r²SCAN+rVV10 gives the (011̄2) surface of Rb₄CdBr₆ in R3̄c (top layer half a layer of Rb, then Br) a calculated surface bandgap Eg of 3.85 eV.
r2SCAN meta-GGA gives the (001) surface of FeMo3S4 in P-1 (ending in Fe over S) a calculated surface bandgap Eg of 0.46 eV.
r2SCAN meta-GGA predicts that the (110) surface of Sc₂IrO₆ in P4₂/mnm (top layer O, then 2 O) has a calculated surface bandgap Eg of 0.00 eV.
r2SCAN meta-GGA predicts that the (101̄1) surface of ScAlCO in R3̄m (top layer half a layer of Sc, then O) has a calculated surface bandgap Eg of 0.62 eV.
r2SCAN meta-GGA gives the (010) surface of Sc₂Se₂S in C2/m (top layer ScSe₂, then Sc₂S₂) a calculated surface bandgap Eg of 1.01 eV.
r2SCAN meta-GGA predicts that the (001) surface of RbY(SeO3)Cl2 in P-1 (ending in Rb over Cl, Cl, Se, O and O) has a calculated surface bandgap Eg of 4.93 eV.